First-principles data

Q: What does r2SCAN+rVV10 give for Hg3Ta2(SO4)F10 in Fdd2?
A: The E above hull is 0.0 meV per atom, the cohesive energy (E$_{coh}$) is 4.61 eV/atom, the crystallographic density D$_x$ is 6.67 g/cm3 and the E$_{form}$ (SOC) is -2.487 eV/atom.

Q: What does r2SCAN+rVV10 give for BrH$_2$Sc in R$\bar{3}$m, rhombohedral?
A: The E above hull is 0.0 meV per atom, the cohesive energy (E$_{coh}$) is 3.68 eV/atom and the crystallographic density D$_x$ is 4.01 g/cm3.

Task: estimate the r2SCAN result for CsH$_4$KMg in Cmcm, orthorhombic.
Answer: E above hull 21 meV per atom, cohesive energy (E$_{coh}$) 2.12 eV/atom and crystallographic density D$_x$ 2.64 g/cm3

Task: estimate the r2SCAN result for CaP$_2$SrZn in Cmc2$_1$, orthorhombic.
Answer: E above hull 0.0 meV per atom, cohesive energy (E$_{coh}$) 3.59 eV/atom and crystallographic density D$_x$ 3.63 g/cm3

Q: What does r2SCAN+U give for Mg$_3$O$_{24}$P$_6$Ti$_4$ in P$\bar{1}$, triclinic?
A: The E above hull is 3 meV per atom and the crystallographic density D$_x$ is 3.31 g/cm3.

Task: estimate the r2SCAN+U result for CuNiFe4O8 in C2/m.
Answer: E above hull 20 meV per atom and crystallographic density D$_x$ 5.36 g/cm3
When Cu0.5Ni0.5Fe2O4 (alloy, spinel, Fd-3m) is measured, the density is 5.36 g/cm³ (ceramic, 298 K, X-ray density, X-ray diffraction).

Task: estimate the r2SCAN+rVV10 result for C$_8$H$_{12}$CuN$_4$O$_6$V$_2$ in P2$_1$/c, monoclinic.
Answer: E above hull 178 meV per atom, cohesive energy (E$_{coh}$) 4.89 eV/atom and crystallographic density D$_x$ 2.14 g/cm3

Q: What does r2SCAN+rVV10 give for F$_8$Sn$_2$Zr in C2/m, monoclinic?
A: The E above hull is 75 meV per atom, the cohesive energy (E$_{coh}$) is 4.94 eV/atom, the crystallographic density D$_x$ is 5.38 g/cm3 and the E$_{form}$ (SOC) is -3.112 eV/atom.

Q: What does r2SCAN give for Li7NpS6 in R3?
A: The E above hull is 58 meV per atom, the cohesive energy (E$_{coh}$) is 3.85 eV/atom, the crystallographic density D$_x$ is 3.06 g/cm3 and the E$_{form}$ (SOC) is -1.481 eV/atom.

Q: What does r2SCAN+U give for MnNb2O6 in C2/m?
A: The E above hull is 44 meV per atom and the crystallographic density D$_x$ is 4.88 g/cm3.
Measurements on MnNb2O6 (columbite, Pbcn) find a density of 5.27 g/cm³ (X-ray density).

Task: estimate the r2SCAN result for K$_2$Li$_2$S$_4$Zr in C2/m, monoclinic.
Answer: E above hull 0.0 meV per atom, cohesive energy (E$_{coh}$) 4.15 eV/atom and crystallographic density D$_x$ 2.66 g/cm3

Task: estimate the r2SCAN result for K$_3$NdO$_8$V$_2$ in P2$_1$/m, monoclinic (remark: 4f levels left out).
Answer: E above hull 0.0 meV per atom and crystallographic density D$_x$ 3.69 g/cm3

Task: estimate the r2SCAN result for LiO$_3$Ta in P2$_1$3, cubic.
Answer: E above hull 48 meV per atom, cohesive energy (E$_{coh}$) 6.51 eV/atom, crystallographic density D$_x$ 7.34 g/cm3 and E$_{form}$ (SOC) -2.895 eV/atom
Experimentally, LiO3Ta (hexagonal, R3c) has a formation enthalpy of -1419.2 kJ/mol (298 K). Experimentally, LiO3Ta (trigonal, R3c) has a density of 7.45 g/cm³ (single crystal, 298 K).

Q: What does r2SCAN+rVV10 give for Cs$_3$I$_8$SrTl$_3$ in R$\bar{3}$m, rhombohedral?
A: The E above hull is 47 meV per atom, the cohesive energy (E$_{coh}$) is 2.89 eV/atom, the crystallographic density D$_x$ is 4.58 g/cm3 and the E$_{form}$ (SOC) is -1.315 eV/atom.

Q: What does r2SCAN+rVV10 give for monoclinic Rb2KTl3Cl6 in C2/m?
A: The E above hull is 25 meV per atom, the cohesive energy (E$_{coh}$) is 3.18 eV/atom, the crystallographic density D$_x$ is 4.36 g/cm3 and the E$_{form}$ (SOC) is -1.679 eV/atom.

Task: estimate the r2SCAN+U result for Co$_2$NbO$_9$Sr$_3$ in C2, monoclinic.
Answer: E above hull 36 meV per atom and crystallographic density D$_x$ 5.65 g/cm3

Q: What does r2SCAN give for F$_{11}$SrTe$_2$ in Ibam, orthorhombic?
A: The E above hull is 92 meV per atom, the cohesive energy (E$_{coh}$) is 3.72 eV/atom, the crystallographic density D$_x$ is 3.78 g/cm3 and the E$_{form}$ (SOC) is -2.568 eV/atom.

Q: What does r2SCAN+rVV10 give for Rb3Nd2TbTe6 in C2/m (remark: 4f levels left out)?
A: The E above hull is 0.0 meV per atom and the crystallographic density D$_x$ is 5.32 g/cm3.

Task: estimate the r2SCAN+rVV10 result for As$_4$GeK$_2$Mg$_3$ in C222, orthorhombic.
Answer: E above hull 37 meV per atom, cohesive energy (E$_{coh}$) 3.00 eV/atom and crystallographic density D$_x$ 3.36 g/cm3

Q: What does r2SCAN give for BiGaO$_6$Sr$_3$ in P2$_1$/c, monoclinic?
A: The E above hull is 0.0 meV per atom, the cohesive energy (E$_{coh}$) is 4.99 eV/atom, the crystallographic density D$_x$ is 6.26 g/cm3 and the E$_{form}$ (SOC) is -2.450 eV/atom.

Task: estimate the r2SCAN result for F$_6$InRb$_2$Tl in Fm$\bar{3}$m, cubic.
Answer: E above hull 31 meV per atom, cohesive energy (E$_{coh}$) 3.84 eV/atom, crystallographic density D$_x$ 4.92 g/cm3 and E$_{form}$ (SOC) -2.700 eV/atom

Q: What does r2SCAN+rVV10 give for Ba3SnS4 in Pm-3m?
A: The E above hull is 85 meV per atom, the cohesive energy (E$_{coh}$) is 4.71 eV/atom, the crystallographic density D$_x$ is 4.45 g/cm3 and the E$_{form}$ (SOC) is -1.901 eV/atom.

Q: What does r2SCAN+rVV10 give for Cl$_6$CuEuRb$_2$ in I4/mmm, tetragonal?
A: The E above hull is 15 meV per atom, the cohesive energy (E$_{coh}$) is 3.66 eV/atom and the crystallographic density D$_x$ is 3.60 g/cm3.

Q: What does r2SCAN give for S$_6$ScSr$_2$U in P2$_1$/c, monoclinic?
A: The E above hull is 0.0 meV per atom, the cohesive energy (E$_{coh}$) is 5.21 eV/atom, the crystallographic density D$_x$ is 4.39 g/cm3 and the E$_{form}$ (SOC) is -2.136 eV/atom.